Computed values

SnCd2Th (#123) by DFT-r2SCAN -> electrons per atom (filled shells, Sn 5s) 1.5, band centre from the Fermi level (filled shells, Sn 5s) -7.23 eV, electrons per atom (filled shells, Sn 5p) 3.0, band centre from the Fermi level (filled shells, Sn 5p) -2.43 eV
PbSnSb2O4ICl (#38), 1/1 superlattice by DFT-r2SCAN -> hole mass (harmonic mean over directions) 1.268 m_e
K3WO(SH)S3 (Pmn21) by r2SCAN and r2SCAN+rVV10 (remark: signs depend on the cell's orientation) -> ions' part of the Pockels coefficient (r13) -0.81 pm/V, ions' part of the Pockels coefficient (r51) -0.08 pm/V, ions' part of the Pockels coefficient (r42) 0.74 pm/V, ions' part of the Pockels coefficient (r23) -1.12 pm/V, ions' part of the Pockels coefficient (r33) 0.34 pm/V
La3O3Se (R-3) by DFT-r2SCAN -> bulk modulus 84 GPa
Ga12Ni6Ba (#166) by DFT-r2SCAN -> plasma frequency 3.11 eV, rms Fermi velocity 4.42 ×10⁵ m/s, resistivity times mean free path 24.8 ×10⁻¹⁶ Ω m², lowest plasma frequency 3.08 eV, highest plasma frequency 3.17 eV, resistivity times mean free path along best axis 24.4 ×10⁻¹⁶ Ω m²
K4OsO5 (C2) by r2SCAN shifted to the HSE06 gap -> calculated onset above band gap 0.01 eV, onset of direct absorption at 10 per μm 4.33 eV, direct absorption at 589 nm 0.00 per μm, efficiency of an ideal solar cell 0.5 μm thick by direct absorption 9.5 %
Ag2Ti3 (#139) by DFT-HSE06 -> calculated band gap 0.0 eV
ZnMg3Te4 (#215) by HSEsol (remark: without LO-TO splitting) -> highest zone-center phonon frequency 279 cm-1
Ru5MnSc2Si2 (#127) by DFT-r2SCAN -> net magnetic moment 0.0 μB/atom
MgAl (Cmcm) by DFT-r2SCAN -> resistivity times mean free path along worst axis 9.99 ×10⁻¹⁶ Ω m²
K2LiGaF6 (Fm-3m), at 10 GPa by HSE06+BSE -> binding energy of the lowest direct exciton 2.154 eV, energy of the lowest bright exciton 8.021 eV, refractive index at 589 nm with excitons 1.540
orthorhombic BiVO4(010)/orthorhombic Ca3VN3(100) heterostructure by r2SCAN+rVV10 with HSE06 band edges -> valence offset (film less substrate) -2.64 eV
Sr8As5S (#82) by r2SCAN+rVV10 -> mean Bader charge (Sr) 1.39 e, mean Bader charge (As) -1.91 e, mean Bader charge (S) -1.56 e
InCuAu (#139), (001) surface plane, d_slab = 13.6 Å by vdW-DF-cx -> work function 4.2 eV
ferroelectric orthorhombic ZrO2, chlorine interstitial (Cl_i) by r2SCAN with HSE06 band edges (remark: further charges may be stable) -> zero phonon line (electron capture at charge 0) 4.08 eV, relaxation energy (electron capture at charge 0) 1.47 eV, mean phonon energy (electron capture at charge 0) 64 meV, lower bound on the Huang Rhys factor (electron capture at charge 0) 22.9
cubic FeBaO3, uniaxial strain ∥ [111]: +2.4%, transverse dimensions constant by PET-OMat-S (machine-learned potential) -> energy relative to the unstrained cell 5.161 meV/atom, uniaxial stress, positive in tension 5.070 GPa
SnY4Se2S (#74) by r2SCAN+rVV10 -> plasma frequency 3.39 eV, rms Fermi velocity 5.83 ×10⁵ m/s, resistivity times mean free path 26.5 ×10⁻¹⁶ Ω m², lowest plasma frequency 3.18 eV, highest plasma frequency 3.57 eV, resistivity times mean free path along best axis 23.3 ×10⁻¹⁶ Ω m²
W2Ta2Ba3Rb2O15 (#164), temperature: 300 by DFT-r2SCAN -> lattice thermal conductivity in its best direction at 300 K by the Boltzmann equation in r2SCAN 3.02 W/(m K), mean lattice thermal conductivity with one isotope of each element at 300 K by the Boltzmann equation in r2SCAN 2.32 W/(m K), share of the heat-carrying phonons' scattering that is by four-phonon collisions at 300 K by the Boltzmann equation in r2SCAN 8.9 %, free path beyond which half of the heat is carried at 300 K by the Boltzmann equation in r2SCAN 10.3 nm, lattice thermal conductivity along a at 300 K by the Boltzmann equation in r2SCAN 3.02 W/(m K), lattice thermal conductivity along b at 300 K by the Boltzmann equation in r2SCAN 3.02 W/(m K)
AgTbSe2 (#109), holes by DFT-HSE06 -> Seebeck coefficient at 300 K (doping 1e+18 per cm³) 552 μV/K, Seebeck coefficient at 300 K (doping 1e+19 per cm³) 355 μV/K, Seebeck coefficient at 300 K (doping 1e+20 per cm³) 168 μV/K, Seebeck coefficient at 300 K (doping 1e+21 per cm³) 31 μV/K
MnCo (#221) by DFT-r2SCAN -> formation energy -0.1 eV/atom
Al2GaB2P5 (#44) by DFT-PBEsol (remark: doubtful: the gap is so narrow that the bands may be inverted) -> mean electron effective mass 0.37 m_e
ReMgLi4O6 (#5) by DFT-r2SCAN -> electron mass (at 6° from a) 2.3 m_e, electron mass (at 6° from the normal to the ab plane) 7.2 m_e, electron mass (along b) 22 m_e
Mn3Fe2SbP6O24 (#1) by r2SCAN+U -> electrons per atom (filled shells, Mn 3d) 4.8, band centre from the valence band top (filled shells, Mn 3d) -4.04 eV, electrons per atom (filled shells, Fe 3d) 6.1, band centre from the valence band top (filled shells, Fe 3d) -3.41 eV, electrons per atom (filled shells, Sb 5s) 0.7, band centre from the valence band top (filled shells, Sb 5s) -11.59 eV
Fm-3m NdS(100) on Im-3m V(100) by r2SCAN+rVV10 -> work of separation 1.95 J/m², shortest distance across 2.49 Å, contact potential -1.43 eV